DFT results

Calculations on Sc4Ni2In3Si (Amm2, orthorhombic) with r²SCAN yield a conventional cell volume (Z = 4) of 760.0 Å³.